DFT results

We ran r²SCAN on amorphous Zr62Ti27Y11 oxide (remark: a learned potential made the glass) and found that its static dielectric constant is 23.780.